Simulation summary

When orthorhombic GeInPt2 (space group Pmmn) is calculated with DFT-r2SCAN, the Pt 5d partial density of states at the Fermi level per eV per Pt atom is 0.20, the In 5s partial density of states at the Fermi level per eV per In atom is 0.079, the In 5p partial density of states at the Fermi level per eV per In atom is 0.30, the Ge 4s partial density of states at the Fermi level per eV per Ge atom is 0.059 and the Ge 4p partial density of states at the Fermi level per eV per Ge atom is 0.40.
We ran DFT-r2SCAN on orthorhombic BiCuS3 (space group Pnma) and found that its bismuth electric field gradient (V_zz) is -22.0 ×10²¹ V/m², its (V_xx − V_yy)/V_zz at the Bi site is 0.29, its magnitude of e²qQ/h at the Bi site is 224 MHz, its highest nuclear quadrupole resonance frequency of bismuth is 37.1 MHz, its copper electric field gradient (V_zz) is -5.48 ×10²¹ V/m² and its (V_xx − V_yy)/V_zz at the Cu site is 0.64.
We ran DFT-HSE06 on triclinic Cu2HfTe3 (space group P-1) and found that its theoretical largest spacing between adjacent energy levels near the Fermi level is 0.589 eV and its theoretical electronic gap between occupied and empty levels is 0.589 eV.
We ran DFT-HSE06 on monoclinic La4N2SSb2 (space group C2/m) and found that its theoretical electronic band gap is 0.00 eV.